Simulation summary

Al2 Mg1 Sr1 Zn1 [Imm2] by DFT (r2SCAN) -> cell volume V (Z = 2) 227.4 Å³, volume per atom 22.74 Å³
Sc1 Sn3 [P6_3/mmc] by PET-MAD-S 1.6 (machine-learned potential) -> unit cell volume (Z = 2) 194.2 Å³, volume per atom 24.27 Å³
Be1 Cd1 Hg1 S4 Zn1 [Cm] by DFT-PBEsol -> volume of the unit cell (Z = 2) 326.5 Å³
B4 Fe4 Pr1 [P4_2/n] by DFT-PBE -> cell volume V 191.0 Å³, number of atoms in the cell 18
C1 S1 Sc2 [R-3m] by r²SCAN+rVV10 -> cell volume V (hexagonal axes, Z = 3) 181.7 Å³
CaAu4P2 [R-3m] by DFT-PBEsol -> unit cell volume (hexagonal axes, 21 atoms) 384.2 Å³
Bi2 Cr1 Ni1 O6 [P4mm] by DFT-PBEsol -> unit cell volume (Z = 1) 119.9 Å³
Ag1 Au1 Ba2 O4 [C2/m] by PBE0+SOC -> unit-cell volume 286.4 Å³, number of formula units Z 2
InGaAl2O6 [C2/c] by hybrid DFT (HSE06) -> unit cell volume 464.2 Å³, number of formula units Z 4
La1 Pd5 [F-43m] by DFT (r2SCAN) -> unit cell volume (24 atoms) 432.4 Å³
K3 N3 W1 [Cmcm] by DFT (r2SCAN) -> unit cell volume 556.1 Å³, number of atoms in the cell 28
Fe5O2F8 [P21/c] by r²SCAN+U -> unit-cell volume (30 atoms) 351.9 Å³
Sb2Te [P4/nmm] by PBE+D3(BJ) -> cell volume V (6 atoms) 166.9 Å³
Co3 Fe1 Ni6 Ru4 [Pm] by hybrid DFT (HSE06) (remark: doubtful: the cell isn't fully relaxed) -> conventional cell volume (14 atoms) 174.7 Å³
CaAg2GeSi [I4mm] by r²SCAN+D3(BJ)-ATM -> volume of the unit cell (10 atoms) 194.0 Å³
Mo1 O8 Ta2 [Cmm2] by PBEsol+U -> unit-cell volume (22 atoms) 303.6 Å³